Within PET-OMAD-S (machine-learned potential), HfNbAl6 (Cmmm) is found to have a volume of the unit cell of 260.7 Å³ and a number of atoms in the cell of 16. hafnium indium carbide (R3m) was studied in HSEsol, where its volume of the unit cell (hexagonal axes) equals 207.0 Å³ and its number of formula units Z equals 3. Rb$_{2}$Zn$_{3}$F$_{8}$ (C2/m) was studied in r²SCAN+rVV10, where its volume of the unit cell (Z = 2) equals 414.4 Å³. Ta$_{2}$NbB$_{4}$S$_{2}$ (P3m1) was studied in r²SCAN+rVV10, where its volume of the unit cell (Z = 1) equals 110.6 Å³. PbSiGe$_{2}$ (F-43m) was studied in PET-OMAD-S (machine-learned potential), where its volume of the unit cell equals 1668 Å³, its number of atoms in the cell equals 64 and its volume per atom equals 26.07 Å³. Within MACE-MPA-0 (machine-learned potential), TiInO$_{3}$ (R3c) is found to have a volume of the unit cell (hexagonal axes, Z = 6) of 354.9 Å³. Within GGA-PBE, LaBiAl$_{2}$O$_{6}$ (I-42m) is found to have a volume of the unit cell (Z = 2) of 223.3 Å³. Ti3Ag (Pm-3n) was studied in r²SCAN, where its volume of the unit cell equals 134.3 Å³ and its number of atoms in the cell equals 8.